Computed values

We ran GGA-PBEsol on MgCdAsCl in P-6m2 and found that its unit cell volume is 100.1 Å³ and its number of formula units Z is 1.

We ran GGA-PBEsol on Ni8CuZn2Si12P in F-43m and found that its cell volume (Z = 4) is 1249 Å³.

When KBa15Sr7GdAs16 in P1 is calculated with r2SCANh, the volume of the conventional unit cell (Z = 1) is 1636 Å³ and the volume per atom is 40.89 Å³.

We ran r²SCAN on Tm11S14 in Cm and found that its unit-cell volume (150 atoms) is 3354 Å³.

When GdAg16In14GaSe16S16 in P1 is calculated with r2SCAN+rVV10, the volume of the conventional unit cell is 1645 Å³ and the number of formula units Z is 1.

We ran HSE on ordered K0.5Na0.5GeAs in P3m1 and found that its cell volume (6 atoms) is 152.4 Å³.

We ran r²SCAN on PrCoAs2 in P21/m and found that its cell volume (Z = 2) is 157.4 Å³ and its volume per atom is 19.67 Å³.

When GaAlNAs in R3m is calculated with MACE-MPA-0 (machine-learned potential), the unit cell volume (hexagonal axes) is 201.3 Å³ and the number of atoms in the cell is 12.

When NaSrInF6 in P312 is calculated with optB88-vdW, the unit-cell volume (Z = 1) is 145.9 Å³.

We ran r²SCAN on Pd3Au2Hg2Cd4 in Cmmm and found that its unit cell volume is 406.6 Å³, its number of formula units Z is 2 and its volume per atom is 18.48 Å³.

When CsTlGeI4 in I4mm is calculated with r2SCAN+rVV10, the cell volume (Z = 2) is 607.6 Å³ and the volume per atom is 43.40 Å³.

When Sc5S2 in C2/c is calculated with GGA-PBEsol, the unit cell volume is 544.0 Å³ and the number of formula units Z is 4.

When LaMn4Sn2 in Cmmm is calculated with r²SCAN, the unit cell volume is 300.3 Å³ and the number of atoms in the cell is 14.

When Tl2Hg3Se4 in C2/c is calculated with HSE06+D3, the unit cell volume is 955.1 Å³, the number of formula units Z is 4 and the volume per atom is 26.53 Å³.

We ran r2SCAN+rVV10 on (O2)Zn2F6 in P2/c and found that its cell volume V (20 atoms) is 274.4 Å³.

When GdNi9Pb2 in P4/mbm is calculated with PBE+U, the conventional cell volume (Z = 2) is 341.5 Å³.